At the r2SCAN meta-GGA level, orthorhombic Zn2Ag5Sc [Amm2] shows an energy above hull of 119 meV/atom, a cohesive energy of 2.71 eV/atom, a states at Fermi level of 0.68 per eV per atom, an unenhanced Sommerfeld coefficient of 12.72 mJ/(mol K²) and a density of 8.67 g/cm³.

At the r2SCAN meta-GGA level, rhombohedral Pd3SbO8 [R-3m] shows an energy above hull of 109 meV/atom, a cohesive energy of 3.78 eV/atom, a states at Fermi level of 0.29 per eV per atom, an unenhanced Sommerfeld coefficient of 8.2 mJ/(mol K²), a density of 5.80 g/cm³ and a formation energy with spin-orbit coupling of -0.653 eV/atom.

At the r2SCAN meta-GGA level, orthorhombic TcNbP [Pnma] shows an energy above hull of 0.0 meV/atom, a cohesive energy of 6.16 eV/atom, a states at Fermi level of 0.67 per eV per atom, an unenhanced Sommerfeld coefficient of 4.74 mJ/(mol K²) and a density of 8.49 g/cm³.

According to r2SCAN meta-GGA, orthorhombic Pd5Ba2Ge4 [Cmce] has an energy above hull of 0.0 meV/atom, a cohesive energy of 4.35 eV/atom, a states at Fermi level of 0.37 per eV per atom, an unenhanced Sommerfeld coefficient of 9.7 mJ/(mol K²) and a density of 7.84 g/cm³.